According to GGA-PBEsol, HfZr2CN2 (space group P-3m1) (on the lattice of HfNb2CN2) has a resistivity from phonons at 300 K (in the basal plane) of 9.352 μΩ cm, a resistivity from phonons at 300 K (along c) of 10.27 μΩ cm, an electron-phonon coupling constant λ of 0.520 and an electrons' mean free path at 300 K of 9.382 nm.
At the r²SCAN level, Ti2Ga (space group P63/mmc) shows a resistivity from phonons at 300 K (in the basal plane) of 97.06 μΩ cm, a resistivity from phonons at 300 K (along c) of 36.01 μΩ cm, an electron-phonon coupling constant λ of 0.684 and an electrons' mean free path at 300 K of 1.984 nm.
At the r²SCAN level, rock-salt LaS (space group Fm-3m) (-2% biaxial strain in the (001) plane) shows a resistivity from phonons at 300 K (in the basal plane) of 15.16 μΩ cm, a resistivity from phonons at 300 K (along c) of 18.14 μΩ cm, an electron-phonon coupling constant λ of 0.420 and an electrons' mean free path at 300 K of 7.262 nm. When unstrained LaS (NaCl type, Fm-3m) is measured, the resistivity is 30 μΩ cm.
According to GGA-PBEsol, ordered Ta0.25Nb0.75 (space group P4/mmm) (cell parameters taken from TaMo3) has a resistivity from phonons at 300 K (in the basal plane) of 12.72 μΩ cm, a resistivity from phonons at 300 K (along c) of 12.35 μΩ cm, an electron-phonon coupling constant λ of 1.072 and an electrons' mean free path at 300 K of 3.596 nm.